Computed values

With r²SCAN, we obtain for Fe₅IrSi₂ [R3m, no. 160] a total magnetic moment of 12.05 μB/formula unit.
Calculations on Co₄Ni₂Pt₃Cu [Cm, no. 8] with HSE06 (remark: another spin order may be lower) yield a total magnetic moment of 11.25 μB per formula unit.
Calculations on Ba₃Cr₂Si₄O₁₄ [C2, no. 5] with r²SCAN (remark: another spin order may be lower) yield a total spin moment of 6.00 μB per formula unit.
Calculations on NiFe [P6̄m2, no. 187] with TPSS yield a total spin moment of 3.14 μB/formula unit.
With r2SCAN+rVV10, we obtain for DySi₃O [R3̄m, no. 166] (remark: 4f moments left out) a net magnetic moment of 0.00 μB/formula unit.
Calculations on NbRu₃Co₂ [P6̄m2, no. 187] with r2SCAN+rVV10 (remark: another spin order may be lower) yield a total magnetic moment of 3.89 μB per formula unit.
With HISS, we obtain for Fe₂CoPtNi₂ [P4mm, no. 99] (remark: doubtful: the cell isn't fully relaxed; another spin order may be lower) a total spin moment per formula unit of 10.44 μB.
With r²SCAN, we obtain for La₂SnO₂S₃ [Pnma, no. 62] a net moment of 0.00 μB/formula unit.
With rev-vdW-DF2, we obtain for gallium selenide (GaSe) [P6̄m2, no. 187] a magnetic moment of 0.00 μB/formula unit.
With r²SCAN, we obtain for Nb₂Ru₃Sn [Cmmm, no. 65] a net magnetic moment of 0.00 μB/formula unit.
With PBEsol, we obtain for FeCo₃Pd₃ [Imm2, no. 44] (remark: another spin order may be lower) a total spin moment of 9.07 μB/formula unit.
Calculations on TiMnSe₄ [C2/m, no. 12] with vdW-DF yield a M_tot per f.u. of 3.04 Bohr magnetons.